PdPt6Sb2 [Immm]
functional: DFT-r2SCAN
energy above the convex hull: 115 meV/atom
cohesive energy E_c: 4.95 eV per atom
total DOS at the Fermi energy: 0.56 per eV per atom
γ_band: 11.79 mJ/(mol K²)
ρ: 16.11 g/cm3
ΔH_f (incl. SOC): -0.104 eV per atom

Lu2HfIr3 [P4/mmm]
functional: DFT-r2SCAN
energy above the convex hull: 2 meV/atom
cohesive energy E_c: 7.09 eV per atom
total DOS at the Fermi energy: 0.37 per eV per atom
γ_band: 5.22 mJ/(mol K²)
ρ: 16.75 g/cm3
ΔH_f (incl. SOC): -1.018 eV per atom

Mg6AuSn [P4/mmm]
functional: DFT-r2SCAN
energy above the convex hull: 82 meV/atom
cohesive energy E_c: 2.35 eV per atom
total DOS at the Fermi energy: 0.32 per eV per atom
γ_band: 6.08 mJ/(mol K²)
ρ: 4.68 g/cm3
ΔH_f (incl. SOC): -0.238 eV per atom

Ag7Zn5In [Imm2]
functional: DFT-r2SCAN
energy above the convex hull: 41 meV/atom
cohesive energy E_c: 2.31 eV per atom
total DOS at the Fermi energy: 0.26 per eV per atom
γ_band: 7.9 mJ/(mol K²)
ρ: 9.11 g/cm3

La2Mg6Si3 [P-62m]
functional: DFT-r2SCAN
energy above the convex hull: 23 meV/atom
cohesive energy E_c: 3.30 eV per atom
total DOS at the Fermi energy: 0.13 per eV per atom
γ_band: 3.4 mJ/(mol K²)
ρ: 3.32 g/cm3

Ni2ZrGa [P6_3/mmc]
functional: DFT-r2SCAN
energy above the convex hull: 0.0 meV/atom
cohesive energy E_c: 5.07 eV per atom
total DOS at the Fermi energy: 0.63 per eV per atom
γ_band: 5.96 mJ/(mol K²)
ρ: 8.04 g/cm3
measured: Ni2ZrGa (Heusler, Fm-3m): Sommerfeld coefficient = 17.32 mJ/(mol K²)

K4NaPa3S8 [R-3m]
functional: r2SCAN+rVV10
energy above the convex hull: 35 meV/atom
cohesive energy E_c: 4.88 eV per atom
total DOS at the Fermi energy: 0.37 per eV per atom
γ_band: 13.9 mJ/(mol K²)
ρ: 4.47 g/cm3
ΔH_f (incl. SOC): -1.749 eV per atom

Ba2Ag3In4Ga [P-4m2]
functional: DFT-r2SCAN
energy above the convex hull: 38 meV/atom
cohesive energy E_c: 2.90 eV per atom
total DOS at the Fermi energy: 0.50 per eV per atom
γ_band: 11.7 mJ/(mol K²)
ρ: 6.99 g/cm3

Ca3Pt3Tl2Pb [Amm2]
functional: DFT-r2SCAN
energy above the convex hull: 2 meV/atom
cohesive energy E_c: 4.12 eV per atom
total DOS at the Fermi energy: 0.40 per eV per atom
γ_band: 8.55 mJ/(mol K²)
ρ: 10.57 g/cm3
ΔH_f (incl. SOC): -0.734 eV per atom

Ca2In3Sn4 [C2/m]
functional: DFT-r2SCAN
energy above the convex hull: 85 meV/atom
cohesive energy E_c: 3.02 eV per atom
total DOS at the Fermi energy: 0.37 per eV per atom
γ_band: 7.74 mJ/(mol K²)
ρ: 6.14 g/cm3
ΔH_f (incl. SOC): -0.303 eV per atom

La2Pt5Ge [Cm]
functional: DFT-r2SCAN
energy above the convex hull: 74 meV/atom
cohesive energy E_c: 6.03 eV per atom
total DOS at the Fermi energy: 0.40 per eV per atom
γ_band: 7.52 mJ/(mol K²)
ρ: 12.98 g/cm3
ΔH_f (incl. SOC): -0.964 eV per atom

Ta3GeC [Cmcm]
functional: DFT-r2SCAN
energy above the convex hull: 0.0 meV/atom
cohesive energy E_c: 7.64 eV per atom
total DOS at the Fermi energy: 0.36 per eV per atom
γ_band: 4.30 mJ/(mol K²)
ρ: 14.35 g/cm3
ΔH_f (incl. SOC): -0.576 eV per atom